formula; space group; system; functional; remark; result
rubidium terbium scandium telluride (Rb2TbScTe4); P2/m; Zr substituting for Tb; r2SCAN+rVV10 with HSE06 band edges; -; "unpaired electron count excluding 4f shells at charge +1 0.00; unpaired electron count excluding 4f shells at charge 0 1; unpaired electron count excluding 4f shells at charge -1 2"
NaNdTiO4; P4/nmm; Zr on Nd's site; r2SCAN with HSE06 band edges; "further charges may be stable; The perfect crystal gains by a distortion that a defect or a carrier set off in another calculation, so it is probably unstable at 0 K, and these numbers are for the undistorted form"; "unpaired electron count excluding 4f shells at charge +1 0.00; unpaired electron count excluding 4f shells at charge 0 1"
Pr2(HPO3)3·H2O; P21/c; Ca substituting for Pr, site 4e at 0.09 0.21 0.46; r2SCAN with HSE06 band edges; further charges may be stable; "unpaired electron count excluding 4f shells at charge 0 1; unpaired electron count excluding 4f shells at charge -1 0.00"
tungsten molybdenum oxide (WMoO6); Amm2; Sm substituting for W; r2SCAN with HSE06 band edges; -; "unpaired electron count excluding 4f shells at charge 0 1; unpaired electron count excluding 4f shells at charge -1 0.00; unpaired electron count excluding 4f shells at charge -3 0.00"
Ho2Si4CN6; P21/c; Zr substituting for Ho, site 4e at 0.16 0.09 0.42; r2SCAN with HSE06 band edges; further charges may be stable; "unpaired electron count excluding 4f shells at charge +1 0.00; unpaired electron count excluding 4f shells at charge 0 1; unpaired electron count excluding 4f shells at charge -1 2"
ErPO4; I41/amd; Zr on Er's site; r2SCAN with HSE06 band edges; -; "unpaired electron count excluding 4f shells at charge +1 0.00; unpaired electron count excluding 4f shells at charge 0 1"